Simulation summary

tetragonal SrNiGeN (space group P4/nmm, tetragonal) by r2SCAN meta-GGA => unit cell volume (8 atoms) 130.6 Å³
orthorhombic Cs₂HgBr (space group Cmcm, orthorhombic) by r²SCAN+SOC => volume of the unit cell (16 atoms) 807.0 Å³, volume per atom 50.44 Å³
rhombohedral Sc₂ZnTiO₆ (space group R3̄, rhombohedral) by MS-B86bl => unit cell volume (hexagonal axes, Z = 3) 349.5 Å³
orthorhombic MgGa₂SnN₄ (space group Pmm2, orthorhombic) by r2SCAN meta-GGA => unit cell volume (8 atoms) 101.5 Å³
monoclinic Y₃AsSe₂ (space group C2/m, monoclinic) by PET-OMAD-S (machine-learned potential) => cell volume V 278.5 Å³, number of atoms in the cell 12
Rh2O3 (space group R-3c) by PBE0 => unit cell volume (hexagonal axes) 312.3 Å³, number of atoms in the cell 30
Ca5Au2O8 (space group I4/mmm) by MACE-MPA-0 (machine-learned potential) => cell volume 409.0 Å³, number of atoms in the cell 30, volume per atom 13.63 Å³
orthorhombic CsSc₂F₇ (space group Cmmm, orthorhombic) by r2SCAN meta-GGA => volume of the unit cell 297.4 Å³, number of formula units Z 2
monoclinic Se (space group C2/m, monoclinic) by r²SCAN+D3(BJ) => unit-cell volume 134.5 Å³, number of atoms in the cell 6
tetragonal Fe₂SnGe (space group P4/mmm, tetragonal) by PET-OMat-S (machine-learned potential) => volume of the unit cell 55.12 Å³, number of formula units Z 1, volume per atom 13.78 Å³
monoclinic WNi₃Ru (space group Cm, monoclinic) by PET-OMat-S (machine-learned potential) => unit cell volume (Z = 2) 124.2 Å³, volume per atom 12.42 Å³
tetragonal PdCd (space group P4/mmm, tetragonal) by SevenNet-0 (machine-learned potential) => volume of the unit cell (Z = 1) 35.21 Å³